| compound | symmetry | case | functional | magnetic moment [μB per atom] |
|---|---|---|---|---|
| RhInSn2 | Cmce | - | r2SCAN | 0.00 |
| V2Cr4C3P3 | C2/c | - | r2SCAN | 0.00 |
| PN5S3F2 | R3m | - | r2SCAN+rVV10 | 0.00 |
| Mg2TiCl6 | Pnnm | - | r2SCAN+U+rVV10 | 0.00 |
| C12H24Cl4CuN6O8S2 | P-1 | - | r2SCAN+rVV10 | 0.02 |
| YbOsB2 | Pnma | - | r2SCAN | 0.00 |
| FeIr | Pm-3m | - | r2SCAN | 0.00 |
| Fe3B | P42/n | - | r2SCAN | 1.82 |
| BaMgTiTe4 | I-4 | - | r2SCAN | 0.00 |
| CaMnSb2 | P4/nmm | -1.5% biaxial strain in the (001) plane | Hartree-Fock | 0.00 |
| CeRhSn | P-62m | - | r2SCAN | 0.00 |
| NaBaTaReO6 | P4/nmm | - | HSE06 | 0.00 |
| L12 PdCu3 | Pm-3m | - | r2SCAN+rVV10 | 0.00 |
| CoGe13Si17P | P1 | - | r2SCAN | 0.00 |
| GdPd2P2 | I4/mmm | cell parameters taken from GdNi2P2 | HSE06 | 1.40 |
| CsMnC3N3 | Fm-3m | -2.25% axial strain along [111] at fixed cross-section | WC | 0.12 |